DFT results

Sc2ZrRu3Ge3 (Amm2, orthorhombic)
functional: DFT-r2SCAN
ρλ product along the least favorable axis: 122 ×10⁻¹⁶ Ω m²
charge-current spin polarization P_j: 4 %

MnNiAs2 (Pmn2_1, orthorhombic)
functional: DFT-r2SCAN
ρλ product along the least favorable axis: 22.5 ×10⁻¹⁶ Ω m²